Computed values

## CdS in R3m
PET-MAD-S 1.6 (machine-learned potential) results
unit-cell volume (hexagonal axes, Z = 15): 761.0 Å³
volume per atom: 25.37 Å³

## orthorhombic Ba2FeO3 in Immm, No. 71
PBEsol results
conventional cell volume (12 atoms): 197.0 Å³
volume per atom: 16.41 Å³

## cubic TiSb12O20 in I23, No. 197
r2SCAN results
unit cell volume: 997.3 Å³
number of atoms in the cell: 66
volume per atom: 15.11 Å³

## Cr in Im-3m
PBEsol results
remark: doubtful
cell volume: 22.23 Å³
number of atoms in the cell: 2
volume per atom: 11.12 Å³

## trigonal SrCd2As2 in P-3m1, No. 164
PET-OMat-S (machine-learned potential) results
unit cell volume (5 atoms): 132.4 Å³

## Ta2Au2C in R-3m
MS2 results
volume of the unit cell (hexagonal axes): 225.4 Å³
number of atoms in the cell: 15

## Si5Ge3 in P-43m
revPBE results
unit-cell volume: 176.0 Å³
number of formula units Z: 1
volume per atom: 22.00 Å³

## hexagonal Sc2Mn3Al in P63/mmc, No. 194
r2SCAN results
cell volume: 207.4 Å³
number of formula units Z: 2
volume per atom: 17.28 Å³